VIrCuGa in F-43m, cubic, (110) slab, slab thickness = 18.9 Å
functional: optB88-vdW
density of states within about 0.2 eV of the Fermi level: 0.476 states/eV per atom

RuO(PO4) in C2/c, at 600 K
functional: r2SCAN
median free path (heat carriers): 10 nm
median speed (heat carriers): 3.6 km/s
median lifetime (heat carriers): 2.3 ps

WSe6AtCl6 in P-1
functional: r2SCAN+rVV10 shifted to the HSE06 gap
computed onset above band gap: 0.13 eV
onset of direct absorption at 10 per μm: 2.21 eV
direct absorption at 589 nm: 5.7 per μm
efficiency of an ideal solar cell 0.5 μm thick by direct absorption: 24.7 %

ScMnRhPd in F-43m
functional: r2SCAN
states at the Fermi level: 0.39 per eV per atom

Ga2TeS2 in Cc, monoclinic
functional: r2SCAN+rVV10
shear modulus: 20.2 GPa
Young's modulus: 50.3 GPa
Poisson ratio: 0.25
density: 4.34 g/cm³
hydrostatic bulk modulus: 31.1 GPa
universal anisotropy index: 0.64

CdGa2SnAs4 in I-42m, tetragonal, T = 600 K
functional: r2SCAN+rVV10
lattice thermal conductivity within one 100 nm grain (a): 3.1 W/(m K)
lattice thermal conductivity within one 100 nm grain (b): 3.1 W/(m K)
lattice thermal conductivity within one 100 nm grain (c): 2.4 W/(m K)

LiTlCrO4 in P63, hexagonal
functional: r2SCAN
computed band gap: 2.86 eV

BaSrSi4O4N4 in P1, triclinic
functional: r2SCAN
remark: signs depend on the cell's orientation
second-harmonic coefficient (d22): 0.54 pm/V
second-harmonic coefficient (d31): -0.51 pm/V
second-harmonic coefficient (d23): -0.47 pm/V
second-harmonic coefficient (d16): 0.46 pm/V
second-harmonic coefficient (d33): -0.38 pm/V
second-harmonic coefficient (d13): 0.33 pm/V

PrAsO4 in I41/a, tetragonal, T = 600 K
functional: r2SCAN
frequency below which heat is carried (50%): 72 cm-1
frequency below which heat is carried (90%): 195 cm-1

ZnTeF6 in R-3, rhombohedral
functional: r2SCAN
distance to the next valence band: 2.13 eV

Mo3Al2C in P4132, cubic, (110) slab
functional: RPBE
adsorption energy of H by RPBE: -0.73 eV

AgPt2Se3 in P-3m1, trigonal
functional: r2SCAN
volume: 20.9 Å³ per atom